{"formula": "ErRh2Ge2", "sg": "I4/mmm", "xc": "r2SCAN", "bulk modulus [GPa]": 150}